DFT results

* orthorhombic TaV5W6 (001) surface (Immm), slab thickness = 13.0 Å: PBEsol+DMFT γel 26.08 mJ/(mol K²)
* orthorhombic NNi2O3Pr2 (Fmmm): PBEsol+DMFT γel 15.456 mJ/(mol K²)